First-principles data

| Crystal | Space group | Theory | Remark | Result |
|---|---|---|---|---|
| TaTiCN | P4/mmm | GGA-PBEsol | - | cell volume V (4 atoms) 40.66 Å³ |
| TlSbSn2O6 | Amm2, orthorhombic | GGA-PBEsol | - | volume of the conventional unit cell (Z = 2) 276.0 Å³ |
| LuGaB4 | Cmmm, orthorhombic | SevenNet-l3i5 (machine-learned potential) | - | unit cell volume 243.3 Å³; number of atoms in the cell 24; volume per atom 10.14 Å³ |
| Au2ZnHfS4 | I-42m | r²SCAN | - | volume of the unit cell (16 atoms) 357.4 Å³; volume per atom 22.34 Å³ |
| Ta6Zn2AlIn3 | I4mm, tetragonal | optB88-vdW | - | unit-cell volume 430.8 Å³; number of formula units Z 2 |
| HgCd3S2Te2 | P3m1, trigonal | r²SCAN | - | unit cell volume 242.0 Å³; number of formula units Z 1 |
| BiVO4 | R3m | r²SCAN | - | unit cell volume (hexagonal axes) 277.7 Å³; number of formula units Z 3 |
| Ga4PAsSb2 | Cm | GGA-PBEsol | - | unit cell volume 398.2 Å³; number of formula units Z 2; volume per atom 24.88 Å³ |
| Rb2Se3 | Cmc21, orthorhombic | MACE-MPA-0 (machine-learned potential) | doubtful: it relaxed to a cell whose proportions differ from the given one's by over 8% | conventional cell volume 726.7 Å³; number of atoms in the cell 20; volume per atom 36.34 Å³ |
| CaBe2As2 | P-3m1, trigonal | r²SCAN | - | unit cell volume 88.58 Å³; number of formula units Z 1; volume per atom 17.72 Å³ |
| ordered HfS0.5Se0.5Te | Pmm2, orthorhombic | GGA-PBEsol | - | conventional cell volume 330.1 Å³; number of atoms in the cell 12 |
| LaMnGa | P4/nmm | HSE | not the ground state; doubtful | unit cell volume (6 atoms) 147.2 Å³ |